formula  space group  theory  total magnetic moment per formula unit [μB]
PSCl  Cm  r2SCAN+D4  0.00